Rh₄Pd₅ (I4/mmm, no. 139) by OFR2 -> unit cell volume (Z = 2) 254.7 Å³
Pt₃Sn₄ (C2/m, no. 12) by PET-OMat-S (machine-learned potential) -> cell volume (14 atoms) 300.9 Å³, volume per atom 21.49 Å³
MnCrO₂ (C2/c, no. 15) by DFT-r2SCAN -> unit cell volume 169.0 Å³, number of formula units Z 4
TaV₂Ru (F4̄3m, no. 216) by PET-OMat-S (machine-learned potential) -> unit cell volume 233.9 Å³, number of atoms in the cell 16, volume per atom 14.62 Å³
PbCdSn₂Se₄ (C2/m, no. 12) by DFT-r2SCAN -> cell volume V (Z = 2) 431.7 Å³
manganese(III) oxide (R3̄, no. 148) by r2SCAN+U -> unit cell volume (hexagonal axes) 308.1 Å³, number of formula units Z 6
ZrCr6Ga6 (Immm) by DFT-PBE -> unit cell volume (26 atoms) 373.9 Å³
TiMo₂Si₃C₆ (P3m1, no. 156) by SCAN+rVV10 -> unit cell volume 137.9 Å³, number of formula units Z 1
PbI2 (Pnma) by DFT-PBEsol -> cell volume (Z = 4) 445.2 Å³, volume per atom 37.10 Å³
Sr₄SbTe₂Cl (I4/mmm, no. 139) by PET-MAD-S 1.6 (machine-learned potential) -> unit-cell volume (16 atoms) 581.3 Å³
Be₂P₃O₆F₇ (I2₁2₁2₁, no. 24) by r2SCAN+rVV10 -> cell volume (144 atoms) 3738 Å³
MgAu₂Sn (P4/mmm, no. 123) by rSCAN -> conventional cell volume (Z = 1) 77.32 Å³